First-principles data

NbRhP$_2$ (space group Pnma, orthorhombic)
functional: DFT (r2SCAN)
mean interband ε″ (800–2500 nm): 32

Pd$_2$RhS$_4$ (space group Imma, orthorhombic)
functional: DFT (r2SCAN)
mean interband ε″ (800–2500 nm): 21

Y6BiAs2P3 (space group C2/m)
functional: DFT (r2SCAN)
mean interband ε″ (800–2500 nm): 7.6

DyNi3Al9 (space group R32)
functional: DFT (r2SCAN)
mean interband ε″ (800–2500 nm): 18

Hf$_2$BiSb (space group P4mm, tetragonal)
functional: DFT (r2SCAN)
mean interband ε″ (800–2500 nm): 15

La6BiSe3S2 (space group C2/m)
functional: r²SCAN+rVV10
mean interband ε″ (800–2500 nm): 12

Hf$_2$TiNbO (space group P4/mmm, tetragonal)
functional: DFT (r2SCAN)
mean interband ε″ (800–2500 nm): 39

Y$_8$CAs$_3$Te$_3$ (space group R$\bar{3}$m, rhombohedral)
functional: r²SCAN+rVV10
mean interband ε″ (800–2500 nm): 5.9

Y$_2$NbIr$_4$Si$_3$ (space group P$\bar{4}$m2, tetragonal)
functional: DFT (r2SCAN)
mean interband ε″ (800–2500 nm): 25

Y$_8$As$_3$PTe$_4$ (space group R$\bar{3}$m, rhombohedral)
functional: r²SCAN+rVV10
mean interband ε″ (800–2500 nm): 4.3

CrMnAl$_4$ (space group P4/mmm, tetragonal)
functional: DFT (r2SCAN)
mean interband ε″ (800–2500 nm): 19

Mg$_2$CrTiN$_4$ (space group P2/m, monoclinic)
functional: DFT (r2SCAN)
mean interband ε″ (800–2500 nm): 10

EuCu4P3 (space group P4/mmm)
functional: DFT (r2SCAN)
mean interband ε″ (800–2500 nm): 17

VRh2Ir (space group Amm2)
functional: DFT (r2SCAN)
mean interband ε″ (800–2500 nm): 48

CaLaPt$_{10}$ (space group Pmmm, orthorhombic)
functional: DFT (r2SCAN)
mean interband ε″ (800–2500 nm): 47

AgAu$_{14}$Bi (space group P4/mmm, tetragonal)
functional: DFT (r2SCAN)
mean interband ε″ (800–2500 nm): 51